We ran r²SCAN+U on V4NaO8 in P4_1, no. 76 and found that its unit cell volume (Z = 4) is 581.4 Å³.
When Ti2SrBaO6 in I4mm, no. 107 is calculated with rigid-ion Morse (force field) (remark: doubtful), the unit cell volume is 249.3 Å³ and the number of atoms in the cell is 20.
We ran DFT (r2SCAN) on GdAgSb2 in P4/nmm and found that its unit cell volume is 199.5 Å³, its number of formula units Z is 2 and its volume per atom is 24.94 Å³.
When cubic perovskite CdCsF3 is calculated with DFT (r2SCAN), the cell volume is 89.90 Å³ and the number of atoms in the cell is 5.
When HgMg3Se4 in P-43m, no. 215 is calculated with PET-MAD-S 1.6 (machine-learned potential), the unit cell volume is 217.2 Å³ and the number of formula units Z is 1.
When PdRh2Si2 in P4/mbm, no. 127 is calculated with DFT (LDA), the unit-cell volume is 130.2 Å³ and the number of atoms in the cell is 10.
We ran rev-vdW-DF2 on FeSr2O3Br in P4/nmm, no. 129 and found that its unit-cell volume is 234.3 Å³ and its number of atoms in the cell is 14.
When alpha-GeSe is calculated with rev-vdW-DF2, the conventional cell volume (Z = 4) is 187.7 Å³.
When Hg2Cd2SSe2Te in Amm2, no. 38 is calculated with DFT (PBEsol), the unit cell volume (16 atoms) is 464.0 Å³.
We ran rSCAN on Sr2CN2F2 in P-3m1, no. 164 and found that its volume of the unit cell (7 atoms) is 116.2 Å³.
We ran SCAN on GeSi7 in P-43m, no. 215 and found that its unit-cell volume is 162.8 Å³ and its number of formula units Z is 1.
We ran revTPSS on BiMgRb in P4/nmm, no. 129 and found that its volume of the unit cell is 218.2 Å³, its number of atoms in the cell is 6 and its volume per atom is 36.36 Å³.
We ran PET-MAD-S 1.6 (machine-learned potential) on AlGa4P5 in I-4m2, no. 119 and found that its cell volume V is 405.8 Å³, its number of atoms in the cell is 20 and its volume per atom is 20.29 Å³.
When SnPbSSe in R3m is calculated with DFT (PBEsol), the volume of the unit cell (hexagonal axes) is 311.6 Å³, the number of formula units Z is 3 and the volume per atom is 25.97 Å³.
When Ni3MoAs3 in Pnma, no. 62 is calculated with r²SCAN+rVV10, the volume of the unit cell is 387.8 Å³, the number of formula units Z is 4 and the volume per atom is 13.85 Å³.
We ran r²SCAN+rVV10 on Ta3NdO9 in P2_1/m, no. 11 and found that its cell volume V is 331.2 Å³ and its number of atoms in the cell is 26.